| crystal | space group | theory | formation energy [eV atom⁻¹] |
|---|---|---|---|
| hexagonal NiMoP | P-62m | r2SCAN meta-GGA | -0.58 |
| monoclinic GaAuMg3 | C2/m | r2SCAN meta-GGA | -0.31 |